First-principles data

1. orthorhombic AlOCl (Pmmn, #59): r²SCAN+rVV10 cell volume V 87.79 Å³, number of atoms in the cell 6
2. Lu2RuCd (Pm-3m): DFT-r2SCAN unit cell volume 335.2 Å³, number of atoms in the cell 16
3. rhombohedral BiSbSe$_2$Te (R$\bar{3}$m, #166): PET-OMat-S+D3(BJ) (machine-learned potential) conventional cell volume (hexagonal axes, Z = 6) 875.1 Å³, volume per atom 29.17 Å³
4. Ta2Mo9 (C2/m): DFT-r2SCAN volume of the conventional unit cell 353.5 Å³, number of atoms in the cell 22
5. tetragonal TiZrW$_2$Si$_2$ (I4mm, #107): r²SCAN+SOC volume of the conventional unit cell 198.4 Å³, number of formula units Z 2, volume per atom 16.53 Å³
6. orthorhombic Ca$_3$Ir$_2$Si$_3$ (Cmcm, #63): DFT-r2SCAN cell volume V (32 atoms) 658.6 Å³, volume per atom 20.58 Å³
7. SrMgSi4 (P6/mmm): vdW-DF-cx cell volume (Z = 1) 117.6 Å³
8. ZB InAs: PW91 volume of the conventional unit cell (8 atoms) 234.7 Å³
9. MgAl$_2$O$_4$ spinel (Fd$\bar{3}$m, #227): DFT-HSE06 unit cell volume 527.0 Å³, number of formula units Z 8
10. monoclinic InAlPAs (Pm, #6): DFT (LDA) unit cell volume 188.7 Å³, number of formula units Z 2
11. BaCaCdGa2GeO8 (P3): DFT-r2SCAN cell volume V (14 atoms) 198.8 Å³
12. rhombohedral Cd$_3$BeS$_2$Se$_2$ (R3m, #160): DFT-PBEsol conventional cell volume (hexagonal axes, Z = 3) 564.1 Å³